Fr₂NbAtBr₅ in I4mm, tetragonal was studied in r2SCAN+rVV10, where its magnetic moment per formula unit equals 1.00 μB.
Ra₂YbSbO₆ in Fm3̄m, cubic was studied in r2SCAN meta-GGA, where its total magnetic moment per formula unit equals 0.00 μB.
Fe3IrSi4 in R3 was studied in r2SCAN meta-GGA (remark: the magnetic order is undecided), where its net moment equals 0.00 μB/formula unit.
NiVO3 in I4mm was studied in r2SCAN meta-GGA, where its magnetic moment equals 0.00 μB per formula unit.
Within HSE06+D3(BJ), VSnSe3Te in Cm (remark: another spin order may be lower) is found to have a magnetic moment of 1.46 μB per formula unit.
Mg₂Cr₅C₃ in I4/mmm, tetragonal was studied in r2SCAN meta-GGA, where its total spin moment equals 0.00 μB/formula unit.
Within HSE06 hybrid DFT, GdRuO₄ in Pca2₁, orthorhombic is found to have a net magnetic moment of 0.00 μB per formula unit.
Mg₄Au₅Hg₂ in I4/mmm, tetragonal was studied in r2SCAN meta-GGA, where its total spin moment equals 0.00 μB/formula unit.
Within DFT-LDA, KTi3O6 in P21/m is found to have a magnetic moment of 0.40 μB/formula unit.
Within HSE06 hybrid DFT, hexagonal Mn₃Ge in P6₃/mmc, hexagonal is found to have a magnetic moment of 4.23 μB per formula unit.
Y₁₅CoO₁₆(O₂)₈ in Cm, monoclinic was studied in r2SCAN meta-GGA (remark: the magnetic order is undecided), where its total magnetic moment per formula unit equals 4.00 μB.
Within r2SCAN+rVV10, Mg3VN2Se2 in P21 (remark: the magnetic order is undecided) is found to have a net magnetic moment per f.u. of 1.00 μ_B.
LuFeAlO₄ in Cm, monoclinic was studied in DFT (PBE) (remark: another spin order may be lower), where its total spin moment equals 4.00 μB/formula unit.
Within r2SCAN+rVV10, NaHgAs in P2₁/m, monoclinic is found to have a total magnetic moment of 0.00 μB/formula unit.
CaBi₂Br₂ in R3̄m, rhombohedral was studied in rev-vdW-DF2, where its total spin moment equals 0.00 μB per formula unit.
Within r2SCANh, Ag₄Ga₃Al(SO₄)₈ in C2/m, monoclinic is found to have a net magnetic moment of 0.00 μB/formula unit.
Within r2SCAN meta-GGA, NbNiB in Cmcm is found to have a magnetic moment of 0.00 μB per formula unit.
MnThBr₆ in R3, rhombohedral was studied in r2SCAN+U+rVV10 (remark: the magnetic order is undecided), where its magnetic moment per formula unit equals 0.00 μB.
HoFeO₃ perovskite was studied in r2SCAN meta-GGA (remark: 4f moments left out), where its magnetic moment equals 0.00 μB per formula unit.
TaOs₃ in P6₃/mmc, hexagonal was studied in r2SCAN meta-GGA, where its magnetic moment per formula unit equals 0.00 μB.
Within r2SCAN+rVV10, La₂FeAlO₆ in I4/m, tetragonal (remark: not the ground state) is found to have a magnetic moment per formula unit of 5.0 μB.
ThFe₂Si₂ in I4/mmm, tetragonal was studied in DFT (PBE), where its magnetic moment per formula unit equals 0.00 μB.
Within DFT (PBEsol), MnCu₂NiTe₄ in P4̄2m, tetragonal is found to have a total magnetic moment of 0.00 μB per formula unit.
ZrBeB in P6̄m2, hexagonal was studied in r2SCAN meta-GGA, where its total magnetic moment per formula unit equals 0.00 μB.